Calculated properties

Y₆Pd₂Ag (Immm, No. 71)
functional: r2SCAN
intraband plasma frequency: 1.34 eV
√⟨v_F²⟩: 1.34 ×10⁵ m/s
ρλ: 41.7 ×10⁻¹⁶ Ω m²
smallest principal plasma frequency: 1.13 eV
maximum plasma frequency: 1.63 eV
ρλ product along the best axis: 30.9 ×10⁻¹⁶ Ω m²

SrIn(PO₄)₂ (C2/m, No. 12)
functional: r2SCAN
intraband plasma frequency: 1.09 eV
√⟨v_F²⟩: 1.18 ×10⁵ m/s
ρλ: 53.2 ×10⁻¹⁶ Ω m²
smallest principal plasma frequency: 0.45 eV
maximum plasma frequency: 1.65 eV
ρλ product along the best axis: 25.6 ×10⁻¹⁶ Ω m²

ScMg₂Au₈ (C2/m, No. 12)
functional: r2SCAN
intraband plasma frequency: 4.99 eV
√⟨v_F²⟩: 7.81 ×10⁵ m/s
ρλ: 16.2 ×10⁻¹⁶ Ω m²
smallest principal plasma frequency: 4.81 eV
maximum plasma frequency: 5.12 eV
ρλ product along the best axis: 15.5 ×10⁻¹⁶ Ω m²

Mo₂Rh₂Pt₅ (C2/m, No. 12)
functional: r2SCAN
intraband plasma frequency: 3.70 eV
√⟨v_F²⟩: 3.06 ×10⁵ m/s
ρλ: 12.4 ×10⁻¹⁶ Ω m²
smallest principal plasma frequency: 3.31 eV
maximum plasma frequency: 4.36 eV
ρλ product along the best axis: 9.32 ×10⁻¹⁶ Ω m²

Li4MgPt2Al (P-4m2)
functional: r2SCAN
intraband plasma frequency: 5.65 eV
√⟨v_F²⟩: 7.75 ×10⁵ m/s
ρλ: 12.6 ×10⁻¹⁶ Ω m²
smallest principal plasma frequency: 5.03 eV
maximum plasma frequency: 5.93 eV
ρλ product along the best axis: 11.5 ×10⁻¹⁶ Ω m²

CaHf₂Pd₃ (P4/mmm, No. 123)
functional: r2SCAN
intraband plasma frequency: 4.74 eV
√⟨v_F²⟩: 5.21 ×10⁵ m/s
ρλ: 12.1 ×10⁻¹⁶ Ω m²
smallest principal plasma frequency: 3.14 eV
maximum plasma frequency: 5.37 eV
ρλ product along the best axis: 9.73 ×10⁻¹⁶ Ω m²

HoCoSi₂ (Cmcm, No. 63)
functional: r2SCAN
intraband plasma frequency: 4.73 eV
√⟨v_F²⟩: 5.62 ×10⁵ m/s
ρλ: 12.7 ×10⁻¹⁶ Ω m²
smallest principal plasma frequency: 2.74 eV
maximum plasma frequency: 5.85 eV
ρλ product along the best axis: 8.52 ×10⁻¹⁶ Ω m²

SrLa₃Au₂ (Pmc2₁, No. 26)
functional: r2SCAN
intraband plasma frequency: 2.27 eV
√⟨v_F²⟩: 2.39 ×10⁵ m/s
ρλ: 24.9 ×10⁻¹⁶ Ω m²
smallest principal plasma frequency: 2.04 eV
maximum plasma frequency: 2.50 eV
ρλ product along the best axis: 19.7 ×10⁻¹⁶ Ω m²

Ba₅SrGa₄ (C2/m, No. 12)
functional: r2SCAN
intraband plasma frequency: 1.47 eV
√⟨v_F²⟩: 2.50 ×10⁵ m/s
ρλ: 61.7 ×10⁻¹⁶ Ω m²
smallest principal plasma frequency: 0.89 eV
maximum plasma frequency: 2.05 eV
ρλ product along the best axis: 35.0 ×10⁻¹⁶ Ω m²

Ti₂PdC (R3m, No. 160)
functional: r2SCAN
intraband plasma frequency: 3.55 eV
√⟨v_F²⟩: 2.72 ×10⁵ m/s
ρλ: 11.8 ×10⁻¹⁶ Ω m²
smallest principal plasma frequency: 2.78 eV
maximum plasma frequency: 3.88 eV
ρλ product along the best axis: 10.2 ×10⁻¹⁶ Ω m²

YNi₂In₅ (Immm, No. 71)
functional: r2SCAN
intraband plasma frequency: 4.55 eV
√⟨v_F²⟩: 6.97 ×10⁵ m/s
ρλ: 17.5 ×10⁻¹⁶ Ω m²
smallest principal plasma frequency: 4.09 eV
maximum plasma frequency: 4.88 eV
ρλ product along the best axis: 15.9 ×10⁻¹⁶ Ω m²

TiPt₃ (Pmmn, No. 59)
functional: r2SCAN
intraband plasma frequency: 3.09 eV
√⟨v_F²⟩: 3.83 ×10⁵ m/s
ρλ: 22.0 ×10⁻¹⁶ Ω m²
smallest principal plasma frequency: 2.87 eV
maximum plasma frequency: 3.25 eV
ρλ product along the best axis: 20.6 ×10⁻¹⁶ Ω m²